First-principles data

r2SCAN+D4 predicts that antimony(III) bromide (SbBr3) (P63/mmc) has a unit-cell volume (Z = 2) of 308.8 Å³.

DFT (LDA) predicts that Al1 Au1 Ta2 (P4/mmm) has a cell volume (Z = 1) of 64.38 Å³ and a volume per atom of 16.10 Å³.

DFT (PBEsol) gives La6Co2N (C2/m) a unit cell volume (Z = 2) of 494.9 Å³.

DFT (r2SCAN) gives strontium indium oxide (SrIn2O4) (P6322) a unit cell volume of 252.6 Å³ and a number of formula units Z of 2.

DFT (r2SCAN) gives LaMo6Se4S4 (P1) a unit cell volume (15 atoms) of 301.5 Å³.

MACE-MPA-0 (machine-learned potential) gives Cd3 S2 Te4 Zn3 (P3m1) a unit cell volume (12 atoms) of 358.0 Å³.

DFT (r2SCAN) predicts that Hf2 Rh1 (I4/mcm) has a unit-cell volume of 232.0 Å³ and a number of formula units Z of 4.

r2SCAN+rVV10 gives Au1 Te5 Th1 (Cmcm) a unit cell volume of 978.9 Å³ and a number of atoms in the cell of 28.

SCAN gives potassium tellurate(IV) (K2TeO3) (P-3) a cell volume V (12 atoms) of 238.0 Å³ and a volume per atom of 19.83 Å³.

DFT (r2SCAN) predicts that Mo2 N3 Ti2 (I4/mmm) has a unit cell volume of 149.5 Å³ and a number of formula units Z of 2.

DFT (r2SCAN) gives Ga1 Zn1 Zr1 (Pnma) a volume of the unit cell (12 atoms) of 204.2 Å³.

PET-OMat-S (machine-learned potential) predicts that Nb4InAlC2 (Amm2) has a cell volume V (16 atoms) of 247.4 Å³ and a volume per atom of 15.46 Å³.

SevenNet-0 (machine-learned potential) gives Ca1 Ir1 Mn1 P2 (I-4m2) a unit cell volume (Z = 2) of 153.9 Å³.

DFT (r2SCAN) gives HfNb3C2N2 (Cm) a unit cell volume of 178.9 Å³ and a number of atoms in the cell of 16.

r2SCAN+rVV10 gives F10 H1 P1 Pb2 (P-1) a volume of the unit cell (14 atoms) of 178.6 Å³ and a volume per atom of 12.76 Å³.

r2SCAN+rVV10 gives tantalum(III) fluoride (TaF3) (C2/m) a cell volume V (Z = 4) of 201.3 Å³.

PET-OMat-S (machine-learned potential) gives indium(III) antimonide (InSb) (P63/mmc) a unit cell volume of 118.4 Å³, a number of formula units Z of 2 and a volume per atom of 29.61 Å³.

DFT (r2SCAN) predicts that CsPd5As3 (Cmcm) has a volume of the unit cell (36 atoms) of 716.0 Å³.

PET-OMATPES (a learned potential that was trained on r2SCAN), at its own relaxed structure and not DFT's predicts that barite (barium sulphate) has a unit cell volume of 345.8 Å³ and a number of atoms in the cell of 24.

PET-OMat-S (machine-learned potential) gives Ge2 Pd5 Y1 (Immm) a volume of the unit cell (Z = 2) of 278.9 Å³.

DFT (r2SCAN) predicts that As1 B1 P1 Sb1 (R3m) has a cell volume V (hexagonal axes) of 227.3 Å³ and a number of formula units Z of 3.

DFT (PBEsol) predicts that As1 Pd1 S1 (P213) has a volume of the unit cell of 208.0 Å³ and a number of atoms in the cell of 12.

DFT (r2SCAN) predicts that Bi2 Ir1 Lu4 (I4/mcm) has a unit cell volume of 765.2 Å³ and a number of formula units Z of 4.

PBE+U gives Ba1 Cs1 Mn1 O3 (Cmce) a unit cell volume (Z = 8) of 961.9 Å³.